Calculated properties

LiCdBiF6 [P3] was studied in SevenNet-0 (machine-learned potential), where its frequency of the lowest Γ-point optical mode (negative values denote imaginary frequencies) equals 56.27 1/cm.
Within vdW-DF-C09, SrAuZn₂Sn [I4mm] is found to have a volume per atom of 22.1 Å^3/atom.